Simulation summary

| Formula | Symmetry | Functional | Unit-cell volume [Å³] | Number of atoms in the cell |
|---|---|---|---|---|
| SnHfSe₂Te₂ | P3m1 | r2SCAN+D3(BJ) | 344.0 | 12 |